DFT results

Within HSE, pyrite-type platinum diarsenide is found to have a total magnetic moment per atom of 0.00 μB/atom.

Ca3Pb2O7 (Cmc21) was studied in r²SCANh, where its total magnetic moment per atom equals 0.00 μB/atom.

Within GGA-PBEsol, Tm3PbGe (Pm-3m) is found to have a total magnetic moment per atom of 0.89 μB/atom.

Within r²SCAN, Ti10Sn2C9 (R-3m, No. 166) is found to have a total magnetic moment per atom of 0.00 μB/atom.

MgCo2F6 (P-31m, No. 162) was studied in vdW-DF-cx, where its total magnetic moment per atom equals 0.67 μB/atom.

InVO2 (C2/m) was studied in r²SCAN+U, where its total magnetic moment per atom equals 0.00 μB/atom.

Within TASK, MnRh2Ga (I4/mmm, No. 139) is found to have a total magnetic moment per atom of 1.14 μB/atom.

Within optB86b-vdW, Ta3Nb2CrC6 (P3m1, No. 156) (uniaxial strain ε = -3% along [1-100]) is found to have a total magnetic moment per atom of 0.13 μB/atom.

Within r²SCAN+rVV10, PdF5 (C2/c, No. 15) is found to have a total magnetic moment per atom of 0.17 μB/atom.

La2CoSnO6 (P21/c) was studied in r²SCAN+U, where its total magnetic moment per atom equals 0.00 μB/atom.

Ca2Sc2Pb2O (I4/mmm, No. 139) was studied in r²SCAN, where its total magnetic moment per atom equals 0.00 μB/atom.

Within r²SCAN+rVV10, C5H10Cl3MoO2 (P-1) is found to have a total magnetic moment per atom of 0.05 μB/atom.

Within r²SCAN, MnInZrSe3 (Cmcm, No. 63) is found to have a total magnetic moment per atom of 0.00 μB/atom.

Within B3LYP, orthorhombic LuFeO3 (remark: in its own antiferromagnetic order) is found to have a total magnetic moment per atom of 0.00 μB/atom. Experiment gives it a saturation moment per atom of 0.0108 μB (orthoferrite, in a saturating field, weak ferromagnetic moment of canted antiferromagnet).

Within HSE, Fe4PdNi7 (P-1, No. 2) is found to have a total magnetic moment per atom of 1.57 μB/atom.

TlCoFeF6 (P-1, No. 2) was studied in r²SCAN+U, where its total magnetic moment per atom equals 0.00 μB/atom.